First-principles data

r2SCAN meta-GGA predicts that Cr on Si(001) has a γ_int of 0.886 J/m².

r2SCAN meta-GGA predicts that Si(001) contacted by Cr3Si has a γ_int of 1.80 J/m².